First-principles data

PET-OMat-S (machine-learned potential) run on GeSi2 in Imma, -1% uniaxial strain along [010] finished: atomic volume = 21.3 Å^3/atom